Simulation summary

Task: estimate the PET-OMAD-S (machine-learned potential) result for Mg₈PbGe₃ [Pm3̄m].
Answer: unit cell volume (12 atoms) 271.8 Å³

Task: estimate the r2SCAN+rVV10 result for Li₄UO₅ [I4/m].
Answer: unit cell volume (Z = 2) 196.0 Å³

Q: What does r2SCAN meta-GGA give for MoC [R3m]?
A: The unit cell volume (hexagonal axes) is 124.3 Å³ and the number of atoms in the cell is 12.

Task: estimate the PET-OMAD-S (machine-learned potential) result for Sn₂CGe [I4̄2d].
Answer: unit cell volume (Z = 4) 341.2 Å³